Computed values

DFT-r2SCAN predicts that RbH2PO4·H2O (P21/c) has a B/G of 1.62, a longitudinal wave velocity of 3.80 km s⁻¹, a shear-wave speed c_s of 2.21 km s⁻¹, a v_m of 2.45 km s⁻¹, a Debye temperature of 323 K and a minimum lattice contribution to the thermal conductivity of 0.89 W/(m·K).